Computed values

formula  symmetry  method  total spin moment per formula unit [μB]
F₁₁Np₂Sr  Ibam  r2SCAN  2.51